## cubic GaGd$_3$O [Pm-3m]
r²SCAN results
total magnetic moment per atom: 4.47 μ_B/atom

## rhombohedral S$_2$SeZr$_3$ [R32]
HSE06 results
E$_{form}$: -1.75 eV atom⁻¹

## rhombohedral BaInRh$_2$ [R-3m]
r²SCAN results
remark: metallic, and in good metals electrons carry most of the heat
electronic contribution to the thermal conductivity at room temperature (Wiedemann–Franz law): 14 W/(m K)
Pugh's ductility index (B/G): 2.55
compressional wave velocity: 3.74 km s⁻¹
shear wave velocity: 1.90 km s⁻¹
average elastic wave velocity v$_m$: 2.13 km s⁻¹
Debye temperature θ$_D$: 214 K
minimal lattice thermal conductivity (k$_{min}$): 0.48 W/(m K)

## tetragonal Mg$_4$O$_5$Zn [I4/m], (100) biaxial strain, ε = +1%
PBEsol results
lowest ω$_{opt}$(Γ) (< 0 if imaginary): 183.5 cm-1
Tr(κ$_L$)/3 at room temperature: 15.22 W/(m K)
κ$_{lat}$ ⊥ c at room temperature: 15.24 W/(m K)
c-axis phonon thermal conductivity κ$_{ph}$ at room temperature: 15.19 W/(m K)
average lattice thermal conductivity of the isotopically pure crystal at room temperature: 15.63 W/(m K)

## rhombohedral B$_6$Fe$_{12}$Nd [R-3m]
r²SCAN results
mean atomic volume: 10.6 Å³ per atom

## trigonal C$_2$P$_2$TiV$_3$ [P3m1]
PET-MAD-S 1.6 (machine-learned potential) results
E$_{form}$: -0.90 eV atom⁻¹

## orthorhombic CuPSe [Pnma], (001) face, d$_{slab}$ = 10.7 Å
MACE-MPA-0 (machine-learned potential) results
surface energy σ: 0.77 J/m2

## orthorhombic CuFrS$_3$Zr [Cmcm]
HSE06 results
computed minimum direct energy gap: 1.52 eV
computed band gap with SOC: 1.52 eV
computed SOC-corrected minimum direct gap: 1.52 eV